{"formula": "orthorhombic perovskite NaOsO3", "xc": "r2SCAN", "magnitude of the Os spin magnetic moment with spin-orbit coupling [μ_B]": 0.98}
{"formula": "Rb2Zn3PuF12", "sg": "R-3m, #166", "xc": "r2SCAN", "magnitude of the Pu spin magnetic moment with spin-orbit coupling [μ_B]": 3.48, "total spin magnetic moment with spin-orbit coupling [μB per formula unit]": 3.86}
{"formula": "Tl3VBr6", "sg": "P21/c, #14", "xc": "r2SCAN+U+rVV10", "magnitude of the V spin magnetic moment with spin-orbit coupling [μ_B]": 1.86, "total spin magnetic moment with spin-orbit coupling [μB per formula unit]": 2.00}
{"formula": "CsCrPuO6", "sg": "Imma", "xc": "r2SCAN", "magnitude of the Cr spin magnetic moment with spin-orbit coupling [μ_B]": 1.59, "magnitude of the Pu spin magnetic moment with spin-orbit coupling [μ_B]": 1.27, "total spin magnetic moment with spin-orbit coupling [μB per formula unit]": 2.95}
{"formula": "RbK2IrO2", "sg": "Pnnm, #58", "xc": "r2SCAN", "magnitude of the Ir spin magnetic moment with spin-orbit coupling [μ_B]": 0.83, "magnitude of the O spin magnetic moment with spin-orbit coupling [μ_B]": 0.27}
{"formula": "PaFeCoH6", "sg": "P-6m2", "xc": "r2SCAN", "magnitude of the Pa spin magnetic moment with spin-orbit coupling [μ_B]": 0.50, "magnitude of the Fe spin magnetic moment with spin-orbit coupling [μ_B]": 1.69, "magnitude of the Co spin magnetic moment with spin-orbit coupling [μ_B]": 0.34, "total spin magnetic moment with spin-orbit coupling [μB per formula unit]": 1.41}
{"formula": "Sc4CoPt", "sg": "C2/c, #15", "xc": "r2SCAN", "magnitude of the Sc spin magnetic moment with spin-orbit coupling [μ_B]": 0.16, "magnitude of the Co spin magnetic moment with spin-orbit coupling [μ_B]": 0.52}
{"formula": "Ni5PtAl2", "sg": "Pbam", "xc": "r2SCAN", "magnitude of the Ni spin magnetic moment with spin-orbit coupling [μ_B]": 0.43, "total spin magnetic moment with spin-orbit coupling [μB per formula unit]": 1.91}
{"formula": "Li3NpO4", "sg": "I4/mmm, #139", "xc": "r2SCAN+U", "magnitude of the Np spin magnetic moment with spin-orbit coupling [μ_B]": 1.61}
{"formula": "WMnNi6", "sg": "P4/mmm, #123", "xc": "r2SCAN", "magnitude of the Mn spin magnetic moment with spin-orbit coupling [μ_B]": 3.81}
{"formula": "Ag2AuF6", "sg": "C2/c, #15", "xc": "r2SCAN", "magnitude of the Ag spin magnetic moment with spin-orbit coupling [μ_B]": 0.30}
{"formula": "NiReF6", "sg": "P-1, #2", "xc": "r2SCAN+U+rVV10", "magnitude of the Ni spin magnetic moment with spin-orbit coupling [μ_B]": 1.73, "magnitude of the Re spin magnetic moment with spin-orbit coupling [μ_B]": 1.45}